DFT results

We ran r²SCAN+rVV10 on Sr₅MnS₆ (C2/m) and found that its elastic constant (C44) is 39.6 GPa, its elastic constant (C55) is 41.7 GPa, its elastic constant (C66) is 33.1 GPa, its elastic constant (C15) is -10.6 GPa, its elastic constant (C25) is 8.1 GPa and its elastic constant (C35) is -0.8 GPa. We ran r²SCAN+U on MnIn(BO3)2 (P-1) and found that its formation energy is -2.35 eV per atom.